First-principles data

The (110) surface of Sr3ZrO5 [P4/mbm] was studied in r2SCAN+rVV10, where its surface energy γ equals 1.12 J/m2.
The (100) surface of Zn2SnSiAs4 [I-42m] (14.2 Å film) was studied in PET-OMat-S (machine-learned potential), where its surface energy γ equals 0.68 J/m2.
Within DFT (r2SCAN), Mg<sub>3</sub>O<sub>6</sub>W (011) [P2<sub>1</sub>/c] is found to have a surface energy γ of 1.26 J/m2.
Within DFT (r2SCAN), the (211) surface of Sc4Pt7Ge6 [Im-3m] is found to have a surface energy γ of 1.23 J/m2.
Within DFT (r2SCAN), fcc CoH (311) is found to have a surface energy γ of 1.69 J/m2.
IrO<sub>4</sub>Y (001) [P2<sub>1</sub>/c] (top layer O, then Y) was studied in DFT (r2SCAN), where its surface energy γ equals 1.30 J/m2.
BIr<sub>3</sub>Th (111) [Pm-3m] was studied in DFT (r2SCAN), where its surface energy γ equals 1.48 J/m2.
Within DFT (r2SCAN), NbNi<sub>2</sub>TaV<sub>2</sub> (101) [Amm2] (spin polarisation off) is found to have a surface energy γ of 2.89 J/m2.
MgN<sub>5</sub>Ti<sub>4</sub> (001) [I4/m] was studied in DFT (r2SCAN), where its surface energy γ equals 1.44 J/m2.
Within DFT (r2SCAN), Ta<sub>3</sub>W (010) [Immm] is found to have a surface energy γ of 2.82 J/m2.
Li<sub>7</sub>Si<sub>2</sub> (10-11) [P-3m1] was studied in DFT (r2SCAN), where its surface energy γ equals 0.76 J/m2.
Ba<sub>12</sub>Ir<sub>8</sub>KO<sub>48</sub>Sr<sub>3</sub>Ta<sub>8</sub> (111) [F-43m] was studied in DFT-PBEsol, where its surface energy γ equals 1.49 J/m2.
Co<sub>2</sub>In<sub>5</sub>Zr<sub>4</sub> (001) [P2/m] was studied in DFT (r2SCAN), where its surface energy γ equals 1.30 J/m2.
Within DFT (r2SCAN), AgCaLi<sub>2</sub> (111) [Pnna] is found to have a surface energy γ of 0.56 J/m2.
Within DFT (r2SCAN), the (100) surface of Ta9VO25 [I-4] (ending in half a plane of O over TaO2) is found to have a surface energy γ of 1.24 J/m2.
Cu<sub>2</sub>GeTe<sub>3</sub> (031) [Imm2] was studied in DFT (r2SCAN), where its surface energy γ equals 0.36 J/m2.
Within r2SCAN+U, the (110) surface of Gd2NiO4 [I4/mmm] (remark: perhaps lowered by a distortion) is found to have a surface energy γ of 0.82 J/m2.
Within DFT (r2SCAN), MgMn<sub>2</sub>S<sub>4</sub> (001) [I4<sub>1</sub>/amd] (remark: may be polar) is found to have a surface energy γ of 0.48 J/m2.
FeNb<sub>4</sub>P (001) [P4/mcc] (top layer half a plane of FeP, then 4 Nb) was studied in DFT (r2SCAN), where its surface energy γ equals 2.29 J/m2.
Within DFT (LDA), BrIKRb (110) [P4/mmm] (13.8 Å thick film) (remark: doubtful: it includes the strain energy of another functional's geometry) is found to have a surface energy γ of 0.15 J/m2.
Within r2SCAN+rVV10, FeNi<sub>2</sub>Pt (100) [I-4m2] (3.6 Å thick film) is found to have a surface energy γ of 2.68 J/m2.
Within DFT (r2SCAN), Cs<sub>2</sub>N<sub>12</sub>Zn (010) [Pca2<sub>1</sub>] (top layer Cs (out of Cs<sub>2</sub>N<sub>2</sub>), then half a plane of N, half a plane of N, half a plane of N, CsN<sub>2</sub> (out of Cs<sub>2</sub>N<sub>2</sub>) and N) is found to have a surface energy γ of 0.20 J/m2.
Within r2SCAN+U, the (101) surface of InMoO3 [P-1] is found to have a surface energy γ of 0.65 J/m2.
Within DFT-PBEsol, the (001) surface of Ba2Mg2ScBi4 [C2/m] (21.6 Å film) is found to have a surface energy γ of 0.44 J/m2.